LaSiBr [P3̄m1, trigonal] by r²SCAN+rVV10 → energy above hull 0.0 meV/atom, cohesive energy 5.00 eV/atom, states at Fermi level 0.28 per eV per atom, unenhanced Sommerfeld coefficient 1.98 mJ/(mol K²), density 4.97 g/cm³
Ir₅RuMg₂B₂ [P4/mbm, tetragonal] by r2SCAN → energy above hull 45 meV/atom, cohesive energy 6.14 eV/atom, states at Fermi level 0.28 per eV per atom, unenhanced Sommerfeld coefficient 6.6 mJ/(mol K²), density 14.22 g/cm³, formation energy with spin-orbit coupling -0.351 eV/atom
AlNb₅ [Cmmm, orthorhombic] by PBEsol+DMFT → electronic heat capacity coefficient γ 13.704 mJ/(mol K²)
Ag4Au3 [C2/m] by r2SCAN → energy above hull 54 meV/atom, cohesive energy 3.13 eV/atom, states at Fermi level 0.24 per eV per atom, unenhanced Sommerfeld coefficient 4.06 mJ/(mol K²), density 13.63 g/cm³, formation energy with spin-orbit coupling -0.018 eV/atom
Sc2Pt4Si3 [Cmce] by r2SCAN → energy above hull 74 meV/atom, cohesive energy 6.06 eV/atom, states at Fermi level 0.31 per eV per atom, unenhanced Sommerfeld coefficient 6.48 mJ/(mol K²), density 11.19 g/cm³, formation energy with spin-orbit coupling -1.069 eV/atom
CuCaO₂ [Cmcm, orthorhombic] by r2SCAN → vibrational entropy (100 K) 19.6 J/(mol K), vibrational entropy (200 K) 56.0 J/(mol K), vibrational entropy (298 K) 86.0 J/(mol K), vibrational entropy (600 K) 148.4 J/(mol K), vibrational entropy (1000 K) 197.6 J/(mol K)
Al₄Ga₃AuSr₂ [P4̄m2, tetragonal] by r2SCAN → energy above hull 30 meV/atom, cohesive energy 3.47 eV/atom, states at Fermi level 0.25 per eV per atom, unenhanced Sommerfeld coefficient 6.0 mJ/(mol K²), density 5.44 g/cm³, formation energy with spin-orbit coupling -0.484 eV/atom
SnAu₅Ba₆ [Immm, orthorhombic] by r2SCAN → energy above hull 44 meV/atom, cohesive energy 3.47 eV/atom, states at Fermi level 0.75 per eV per atom, unenhanced Sommerfeld coefficient 21.1 mJ/(mol K²), density 8.10 g/cm³, formation energy with spin-orbit coupling -0.738 eV/atom
Ag2Au4Al [Cmmm] by r2SCAN → energy above hull 83 meV/atom, cohesive energy 3.39 eV/atom, states at Fermi level 0.24 per eV per atom, unenhanced Sommerfeld coefficient 3.99 mJ/(mol K²), density 14.08 g/cm³, formation energy with spin-orbit coupling -0.105 eV/atom
GaIr₂Ti [I4/mmm, tetragonal] by PBEsol+DMFT → electronic heat capacity coefficient γ 2.420 mJ/(mol K²)
GaRuNiV [I4̄m2, tetragonal] by r2SCAN → energy above hull 59 meV/atom, cohesive energy 4.99 eV/atom, states at Fermi level 0.36 per eV per atom, unenhanced Sommerfeld coefficient 3.36 mJ/(mol K²), density 9.19 g/cm³
hexagonal Mn₅Si₃ [P6₃/mcm, hexagonal] by r²SCAN, harmonic, at constant volume → harmonic heat capacity at 298 K by r2SCAN 174.4 J/(mol K); vs observed: heat capacity = 46.7 cal/(mol K) (293 K)
alpha-Co [P6₃/mmc, hexagonal], under uniaxial strain of +2% in the [11̄00] direction, other dimensions fixed by PBEsol+DMFT → electronic heat capacity coefficient γ 13.84 mJ/(mol K²); vs observed: unstrained Co (hex, P63/mmc): Sommerfeld coefficient = 4.7 mJ/(mol K²)
CrMn₃O₈ [P6₃mc, hexagonal] by r²SCAN+U → isochoric heat capacity (50 K) 12 J/(mol K), isochoric heat capacity (100 K) 52 J/(mol K), isochoric heat capacity (200 K) 146 J/(mol K), isochoric heat capacity (298 K) 208 J/(mol K), isochoric heat capacity (600 K) 271 J/(mol K), isochoric heat capacity (1000 K) 289 J/(mol K)
GeVAsO₆ [P312, trigonal] by PBEsol+DMFT → electronic heat capacity coefficient γ 6.219 mJ/(mol K²)
Co₃MnY₃ [C2/m, monoclinic] by r2SCAN → energy above hull 62 meV/atom, cohesive energy 4.32 eV/atom, states at Fermi level 0.30 per eV per atom, unenhanced Sommerfeld coefficient 4.90 mJ/(mol K²), density 6.02 g/cm³
CuPd₄CoW₂ [P4/mmm, tetragonal] by PBEsol+DMFT → electronic heat capacity coefficient γ 35.896 mJ/(mol K²)
Sn₂Rh₄Mg [R3̄m, rhombohedral] by r2SCAN → energy above hull 78 meV/atom, cohesive energy 4.75 eV/atom, states at Fermi level 0.37 per eV per atom, unenhanced Sommerfeld coefficient 6.09 mJ/(mol K²), density 9.56 g/cm³, formation energy with spin-orbit coupling -0.459 eV/atom
Zn₄Cu₄Sr₃ [Immm, orthorhombic] by r2SCAN → energy above hull 44 meV/atom, cohesive energy 2.58 eV/atom, states at Fermi level 0.52 per eV per atom, unenhanced Sommerfeld coefficient 13.4 mJ/(mol K²), density 5.51 g/cm³
Mg4Rh2Ag3 [P-3m1], (10-10) surface, 3.8 Å film by PBEsol+DMFT → electronic heat capacity coefficient γ 9.585 mJ/(mol K²)
YSeS [P2₁/c, monoclinic] by r2SCAN → energy above hull 51 meV/atom, cohesive energy 5.10 eV/atom, states at Fermi level 0.06 per eV per atom, unenhanced Sommerfeld coefficient 0.42 mJ/(mol K²), density 5.12 g/cm³
Mg2ZnS3 [Cmc21] by r²SCAN+rVV10, quasi-harmonic to first order, at constant pressure, with the electrons' part, if any → heat capacity at constant pressure at 300 K by r2SCAN 132.6 J/(mol K)
RuAg₂Sr₂O₆ [C2/m, monoclinic] by r2SCAN → energy above hull 146 meV/atom, cohesive energy 4.47 eV/atom, states at Fermi level 0.47 per eV per atom, unenhanced Sommerfeld coefficient 12.1 mJ/(mol K²), density 4.95 g/cm³
Ba₃SiN₃ [Cmce, orthorhombic] by r²SCAN+rVV10 → energy above hull 73 meV/atom, cohesive energy 4.72 eV/atom, states at Fermi level 0.17 per eV per atom, unenhanced Sommerfeld coefficient 2.73 mJ/(mol K²), density 4.47 g/cm³